Within DFT-r2SCAN, VNbC2 (P4/mmm) is found to have a unit-cell volume (4 atoms) of 40.91 Å³. KCu3Zr2O6 (C2/m) was studied in HSEsol, where its unit-cell volume equals 345.6 Å³, its number of atoms in the cell equals 24 and its volume per atom equals 14.40 Å³. Cd5OS4 (I-4m2) was studied in r²SCAN+rVV10, where its unit-cell volume (Z = 2) equals 456.2 Å³ and its volume per atom equals 22.81 Å³. Within r²SCAN+D4, Ga6ThTe8 (P6_3/mmc) is found to have a unit-cell volume (Z = 2) of 961.5 Å³. Within r²SCAN+rVV10, LaBiI6 (P-6) is found to have a unit-cell volume (8 atoms) of 326.4 Å³. Mg2Zn5Ge4TeO18 (P3) was studied in DFT-r2SCAN, where its unit-cell volume equals 302.7 Å³ and its number of atoms in the cell equals 30. FeAl15Sn8O32 (P1) was studied in HSEsol, where its unit-cell volume equals 773.9 Å³, its number of formula units Z equals 1 and its volume per atom equals 13.82 Å³. Within r²SCAN+rVV10, BaMg2As2 (Fddd) is found to have a unit-cell volume (40 atoms) of 1086 Å³.